First-principles data

Crystal; Symmetry; Functional; Result
Y₅V₂O₁₂; #2; r²SCAN+U; net magnetic moment 0.00 μB/atom
Ba₂Rh₂Zn; #166; MACE-MPA-0 (machine-learned potential); volume 33.7 Å³/atom